Simulation summary

HSE run on Al2CuSc3 (space group P4/mmm) finished: volume of the unit cell = 112.6 Å³, number of atoms in the cell = 6
PET-OMat-S (machine-learned potential) run on SiSn (space group Cm) finished: volume of the unit cell (24 atoms) = 729.8 Å³
rSCAN run on ScCuSi (space group P63/mmc) finished: unit-cell volume = 95.17 Å³, number of formula units Z = 2, volume per atom = 15.86 Å³
DFT-LDA run on TaTe2 (space group P63/mmc) finished: unit cell volume (6 atoms) = 153.8 Å³
GFN1-xTB (tight binding) run on Si5C3SnGe (space group Cm) finished: unit cell volume (Z = 2) = 311.2 Å³, volume per atom = 15.56 Å³
MS2 run on rock-salt burnt lime (space group Fm-3m) finished: unit cell volume (Z = 4) = 109.5 Å³
GGA-PBE run on ordered AlSb0.8As0.2 (space group I-4) finished: unit cell volume = 575.7 Å³, number of atoms in the cell = 20, volume per atom = 28.78 Å³
GGA-PBEsol run on Ru2Ni3Al5 (space group Cmmm) finished: unit cell volume (Z = 2) = 247.4 Å³
GGA-PBE run on SnPbS2 (space group R-3m) finished: volume of the conventional unit cell (hexagonal axes, Z = 3) = 310.8 Å³
r2SCANh run on Rb16Li8GaAl7H48 (space group C2/m) finished: unit-cell volume (160 atoms) = 2318 Å³
r²SCAN run on ZrCuGeSi (space group P4/nmm) finished: conventional cell volume = 128.1 Å³, number of atoms in the cell = 8
r2SCAN+rVV10 run on K4Ba2GeSb4 (space group Cc) finished: conventional cell volume (Z = 4) = 1730 Å³, volume per atom = 39.32 Å³
PET-MAD-S 1.6 (machine-learned potential) run on LaO2 (space group Immm) finished: unit-cell volume = 196.2 Å³, number of formula units Z = 4
HSE run on Ca4GdO(BO3)3 (calcium gadolinium oxoborate) (space group Cm) finished: cell volume V = 452.5 Å³, number of formula units Z = 2
r²SCAN run on CuPdMgLa5 (space group Amm2) finished: volume of the unit cell = 472.5 Å³, number of formula units Z = 2
r²SCAN run on CsAlCl2Br2 (space group R3m) finished: volume of the unit cell (hexagonal axes) = 554.2 Å³, number of formula units Z = 3